* copper(I) tetracyanoborate (CuBC₄N₄) (No. 215), (110) biaxial strain, ε = -2%: HSE06+BSE binding energy of the lowest Q = 0 exciton 1.596 eV, first bright exciton energy EX 3.365 eV, n(589 nm) with excitonic effects 1.934
* Si3H12GaN (R3m): HSE06+BSE binding energy of the lowest Q = 0 exciton 1.250 eV, first bright exciton energy EX 4.785 eV, n(589 nm) with excitonic effects 1.845
* C₄Cl₆ (No. 12), under 3 GPa: HSE06+BSE binding energy of the lowest Q = 0 exciton 1.603 eV, first bright exciton energy EX 4.525 eV, n(589 nm) with excitonic effects 1.924
* C₂H₃P (No. 36), under 3 GPa: HSE06+BSE binding energy of the lowest Q = 0 exciton 1.295 eV, n(589 nm) with excitonic effects 2.215
* NOClF₄ (No. 108), under 2 GPa: HSE06+BSE binding energy of the lowest Q = 0 exciton 1.295 eV, first bright exciton energy EX 2.525 eV
* ZnCs2CdF6 (P4/mmm), at 3 GPa: HSE06+BSE binding energy of the lowest Q = 0 exciton 1.139 eV, n(589 nm) with excitonic effects 1.652
* Na₆SrF₈ (No. 148): HSE06+BSE binding energy of the lowest Q = 0 exciton 1.586 eV, first bright exciton energy EX 6.116 eV, n(589 nm) with excitonic effects 1.432
* Rb2NaInF6 (I4/m), +2.4% biaxial strain in the (110) plane: HSE06+BSE binding energy of the lowest Q = 0 exciton 2.178 eV, first bright exciton energy EX 5.884 eV, n(589 nm) with excitonic effects 1.514